half-Heusler GdPdBi by vdW-DF-cx -> unit-cell volume (Z = 4) 298.1 Å³
trigonal ZrV2Se4Te2 [#156] by r2SCAN+rVV10 -> unit cell volume 215.5 Å³, number of atoms in the cell 9